Calculated properties

With PBEsol, we obtain for CaPb$_{4}$Te$_{5}$ (calcium lead telluride) (space group I4/m, #87) a directionally averaged hole effective mass (harmonic mean) of 0.186 m_0 and a median optical transition energy of 2.224 eV.
Calculations on RbPa(PO$_{4}$)$_{2}$ (space group P$\bar{3}$, #147) with r²SCAN yield a nearest-neighbour P–O distance of 1.48 angstrom, a nearest-neighbour Pa–O distance of 2.17 angstrom and a nearest-neighbour Rb–O distance of 3.18 angstrom.
With r2SCAN with HSE06 band edges, we obtain for N$_\text{O}$ in Ge(SO$_{3}$)$_{2}$ (space group P2$_{1}$/c, #14) (site 4e at 0.28 0.17 0.97) an acceptor ionization energy (0/−) of 3.01 eV and a trap depth E$_{c}$ − E$_{t}$ (0/−) of 2.06 eV.
Calculations on Pb2P2S6 (space group P21/c) with r²SCAN yield an E above hull of 0.0 meV/atom, a cohesive energy of the solid of 3.56 eV atom⁻¹, a ρ$_{calc}$ of 4.65 g/cm^3 and a ΔE$_{f}$ with SOC of -0.490 eV atom⁻¹. When it is measured, the density is 4.79 g/cm³ (monoclinic, single crystal, X-ray).
Calculations on Y4RuSe2 (space group Cmcm) with r2SCAN+rVV10 yield an atomic volume of 25.2 Å3/atom.
With r2SCAN+rVV10, we obtain for Fr4PoSe (space group P4/mmm) a nearest-neighbour Fr–Se distance of 3.74 angstrom and a nearest-neighbour Fr–Po distance of 3.92 angstrom.
With r2SCAN+rVV10 shifted to the HSE06 gap, we obtain for monoclinic ULi2Rb2Se4 (space group C2/m) a refractive index at 589 nm at 6° to the c axis of 2.10, a refractive index at 589 nm nearly parallel to a* of 2.21 and a refractive index at 589 nm for light polarized at 4° to b of 2.24.
Calculations on Li$_{14}$Mn$_{2}$Se$_{9}$ (lithium manganese selenide) (space group P$\bar{3}$, #147) with r²SCAN yield a zz component of the Mn electric-field-gradient tensor in its principal axis system of -0.55 ×10²¹ V/m², an asymmetry parameter of the electric field gradient at Mn of 0.01, a magnitude of e²qQ/h at the Mn site of 4.41 MHz and a highest nuclear quadrupole resonance frequency of manganese of 1.32 MHz.